First-principles data

- Co2NNiZn (space group P4/mmm): PBEsol+DMFT electronic heat capacity coefficient γ 35.350 mJ/(mol K²)